compound; space group; functional; remark; result
MgBe2H6; C222; PBEsol; -; "cell volume (Z = 2) 171.9 Å³; volume per atom 9.548 Å³"
hexagonal WSi2; P6222; AM05; -; "cell volume 118.7 Å³; number of formula units Z 3; volume per atom 13.19 Å³"
SrPdSb; P-6m2; TM; -; "unit cell volume 78.75 Å³; number of atoms in the cell 3"
trigonal BaY; P-3m1; PBEsol; -; "volume of the unit cell 159.9 Å³; number of atoms in the cell 4"
tetragonal SrY2F8; P4/mmm; vdW-DF-C09; -; volume of the unit cell (11 atoms) 167.0 Å³
tetragonal Sr3CaAl2Ir2SbAsO6; P4mm; r2SCAN; -; unit cell volume (16 atoms) 243.0 Å³
monoclinic SbIn3S4Te2; Cm; PET-OMAD-S+D3(BJ) (machine-learned potential); -; conventional cell volume (20 atoms) 578.3 Å³
rhombohedral Zr5Al2C3; R-3m; PBEsol; -; "cell volume V (hexagonal axes) 485.5 Å³; number of formula units Z 3"
Cu2ZnSnSeTe3; Cm; HSE06; -; unit cell volume (Z = 2) 440.5 Å³
MoW5Al8; Cmmm; PET-MAD-S 1.6 (machine-learned potential); -; "volume of the conventional unit cell 428.2 Å³; number of formula units Z 2"
monoclinic SrSnSe2; Cm; PBEsol; -; unit-cell volume (Z = 2) 226.7 Å³
Fe4RhAl5; Pmmm; r2SCAN; -; "unit cell volume 126.4 Å³; number of atoms in the cell 10"
hexagonal BaMg3S4; P63/mmc; optB88-vdW; -; "volume of the conventional unit cell 341.8 Å³; number of atoms in the cell 16"
MnIn2O4; Fd-3m; MACE-MPA-0 (machine-learned potential); -; volume of the unit cell (Z = 8) 769.3 Å³
rhombohedral CuGeAsTe; R3m; PET-OMat-S (machine-learned potential); -; "cell volume (hexagonal axes, Z = 3) 304.6 Å³; volume per atom 25.38 Å³"
ZrNb2; Fd-3m; PET-OMat-S (machine-learned potential); -; "conventional cell volume 488.9 Å³; number of atoms in the cell 24; volume per atom 20.37 Å³"
Nb2RuB2; P4/mnc; HSE06; -; "conventional cell volume 233.8 Å³; number of formula units Z 4"
orthorhombic LiTi2Al3; Cmmm; PBEsol; -; unit cell volume (Z = 2) 185.9 Å³
trigonal SnPt2SSe5; P3m1; optB88-vdW; -; cell volume (9 atoms) 209.6 Å³
monoclinic BiSb3Se4Te2; Pm; rVV10; -; unit cell volume (Z = 1) 306.6 Å³
tetragonal Mg2AgZn; P4/mmm; r2SCAN; -; "volume of the unit cell (4 atoms) 70.76 Å³; volume per atom 17.69 Å³"
tetragonal PdAg4Zn4; I4/mmm; optB86b-vdW; -; "cell volume V 279.8 Å³; number of formula units Z 2; volume per atom 15.54 Å³"
orthorhombic CsSmCdSe3; Cmcm; B3LYP; -; "unit cell volume 849.4 Å³; number of formula units Z 4; volume per atom 35.39 Å³"
monoclinic PdPtCu; C2/m; r2SCAN; -; volume of the unit cell (Z = 4) 168.5 Å³
ErSeI; Pmmn; r2SCAN+D3(BJ); not the ground state; "unit cell volume 207.3 Å³; number of formula units Z 2"
tetragonal Ba6SiGeO10; I-42m; MACE-MPA-0 (machine-learned potential); -; "volume of the conventional unit cell 642.9 Å³; number of formula units Z 2; volume per atom 17.86 Å³"
trigonal Sr2MgTe3; P-3m1; HSE06; -; "unit cell volume 200.3 Å³; number of atoms in the cell 6"
monoclinic InGaAl2N4; Cm; HSE06; -; "volume of the conventional unit cell (16 atoms) 188.3 Å³; volume per atom 11.77 Å³"
monoclinic Au2CdSnS3Se; Cm; PBEsol; -; "cell volume 382.6 Å³; number of atoms in the cell 16"
Ba2GdInSe5; Cmc21; vdW-DF-cx; -; "volume of the unit cell 1052 Å³; number of formula units Z 4"
triclinic FeSi3P5; P1; r2SCAN+rVV10; -; "unit-cell volume (Z = 8) 1130 Å³; volume per atom 15.69 Å³"
Y4SiTe3; Cmmm; r2SCAN+rVV10; -; volume of the unit cell (16 atoms) 451.7 Å³